r2SCAN+rVV10 predicts that SnCaSb (P4/nmm) has an avg. Bader vol. (Ca) of 15.1 Å^3, an avg. Bader vol. (Sn) of 32.2 Å^3 and an avg. Bader vol. (Sb) of 44.8 Å^3.

r2SCAN meta-GGA gives NdRuGe (P4/nmm) an avg. Bader vol. (Nd) of 22.8 Å^3, an avg. Bader vol. (Ru) of 18.4 Å^3 and an avg. Bader vol. (Ge) of 22.4 Å^3.

r2SCAN meta-GGA gives Ir2PuSi2 (P4/nmm) an avg. Bader vol. (Pu) of 18.9 Å^3, an avg. Bader vol. (Ir) of 22.3 Å^3 and an avg. Bader vol. (Si) of 10.3 Å^3.

r2SCAN meta-GGA predicts that Zn2PtCa (Cmcm) has an avg. Bader vol. (Ca) of 13.6 Å^3, an avg. Bader vol. (Pt) of 26.4 Å^3 and an avg. Bader vol. (Zn) of 17.7 Å^3.